DFT results

Compound; Symmetry; System; Method; Mean distance from the doped site to its 8 nearest neighbours [Å]; Change in volume per atom [%]
B3 Ir3 Ni1; R-3; Se_B, with 16.7% selenium; DFT-r2SCAN; 2.715; 10.51